DFT results

Ir3SnPb2 (space group R32) | PET-OMAD-S (machine-learned potential) | cell volume V (hexagonal axes) 727.3 Å³ | number of formula units Z 6
Ca2Cu (space group Pnma) | GGA-PBEsol | cell volume V (Z = 4) 350.6 Å³
Li2AuI (space group Fm-3m) | r²SCAN | cell volume V (Z = 4) 352.2 Å³
RbBa₂PBr₂ (space group P6₃/mmc) | r²SCAN | cell volume V 465.8 Å³ | number of formula units Z 2
W₂NbCN₂ (space group Pm) | GGA-PBE | cell volume V (Z = 1) 67.80 Å³
NdScI3 (space group C2/m) | r²SCAN+rVV10 | cell volume V 726.2 Å³ | number of formula units Z 4 | volume per atom 36.31 Å³
Au₄InPbSb₂ (space group Fmmm) | GGA-PBEsol | cell volume V 737.6 Å³ | number of formula units Z 4
Y₂SiCl₂ (space group P6₃mc) | r²SCAN+rVV10 | cell volume V (Z = 2) 261.1 Å³ | volume per atom 26.11 Å³
AgMn₂SbTe₄ (space group I4̄2m) | r²SCAN (remark: not the ground state) | cell volume V 549.9 Å³ | number of atoms in the cell 16 | volume per atom 34.37 Å³
TiNi₂Si₂ (space group I4/mmm) | GGA-PBEsol | cell volume V 126.2 Å³ | number of formula units Z 2
LuScMn₂Ru₂Si₄ (space group C222) | GGA-PBEsol | cell volume V (20 atoms) 303.2 Å³ | volume per atom 15.16 Å³
cristobalite-type BAsO₄ | r²SCAN | cell volume V 137.2 Å³ | number of formula units Z 2
monoclinic Cu₂SiS₃ (space group Cc) | GGA-PBEsol | cell volume V 410.0 Å³ | number of formula units Z 4
HfVCd (space group I4mm) | GGA-PBEsol | cell volume V 107.8 Å³ | number of atoms in the cell 6
Pd6AuCu2Sn3 (space group Pmmm) | HSE | cell volume V (12 atoms) 190.7 Å³
Sr8Sn6SiGe (space group Fmm2) | r²SCAN | cell volume V 2131 Å³ | number of formula units Z 4